DFT results

With AM05, we obtain for Al₃Co₂Pd (space group P4/mmm, No. 123) a V/N of 12.2 Å^3/atom.
Calculations on Fe₇Ti (space group Im-3m, No. 229) with r2SCAN yield a V/N of 12.0 Å^3/atom.
Calculations on As₂KNaPt (space group Cmcm, No. 63) with vdW-DF2 yield a V/N of 27.3 Å^3/atom.
Calculations on GaIrRuZr (space group F-43m, No. 216) with r2SCAN yield a V/N of 15.5 Å^3/atom.
With r2SCAN, we obtain for AlMg₆Zn₅ (space group Cmmm, No. 65) a V/N of 17.7 Å^3/atom.
Calculations on Ag₃Pt (space group Pm-3m, No. 221) (under 12 GPa pressure) with PBEsol yield a V/N of 15.1 Å^3/atom.
With LDA, we obtain for CsCu₃S₂ (space group C2/m, No. 12) a V/N of 18.0 Å^3/atom.
With PBEsol, we obtain for CaAl2As2 (space group R-3m) a V/N of 22.9 Å^3/atom.